DFT results

DFT-r2SCAN gives Rh2PdB2 in #9 a ρλ product along the least favorable axis of 22.6 ×10⁻¹⁶ Ω m².

DFT-r2SCAN predicts that TiMn2Ir3 in #65 has a ρλ product along the least favorable axis of 30.3 ×10⁻¹⁶ Ω m² and a spin polarisation of the current of 50 %.

DFT-r2SCAN gives La2Co3As4 in #115 a ρλ product along the least favorable axis of 25.9 ×10⁻¹⁶ Ω m² and a spin polarisation of the current of 13 %.

DFT-r2SCAN predicts that Zr6FeCo5 in Cmmm has a ρλ product along the least favorable axis of 14.3 ×10⁻¹⁶ Ω m² and a spin polarisation of the current of 36 %.

r2SCAN+rVV10 predicts that MnFeTe4 in #10 has a ρλ product along the least favorable axis of 20.0 ×10⁻¹⁶ Ω m² and a spin polarisation of the current of 66 %.

DFT-r2SCAN gives Hf3Zr3In2 in Pmmm a ρλ product along the least favorable axis of 17.3 ×10⁻¹⁶ Ω m².

DFT-r2SCAN predicts that BaMgAg2Au in Imm2 has a ρλ product along the least favorable axis of 18.2 ×10⁻¹⁶ Ω m².

DFT-r2SCAN gives ordered SrPd2Ga1.5Al0.5 in #115 a ρλ product along the least favorable axis of 25.1 ×10⁻¹⁶ Ω m².